Simulation summary

With r²SCAN, we obtain for the gadolinium bismuth oxide GdBiO$_{3}$ (Cm) a spontaneous electric polarisation (P$_{s}$) of 101 μC cm⁻², an upper bound on the polarization switching barrier of 214 meV atom⁻¹, an upper bound on the ideal switching field of 35.6 MV/cm and an energy of the nonpolar reference structure relative to the polar phase of 214 meV atom⁻¹.